DFT results

DFT-HSE06 run on β-Ga2O3 (C2/m), Al on Ga's site next to C on O's site (remark: Al_Ga–C_O(+4) has rearranged away from the named sites) finished: metastable charge-state transition level (4+/3+) referenced to the VBM = 2.32 eV, metastable charge-state transition level (4+/3+) under the CBM = 1.87 eV
DFT-r2SCAN run on baddeleyite (zirconium dioxide), yttrium–yttrium defect pair (Y_Zr–Y_Zr) finished: metastable charge-state transition level (0/−) referenced to the VBM = 0.49 eV, metastable charge-state transition level (−/2−) referenced to the VBM = 0.20 eV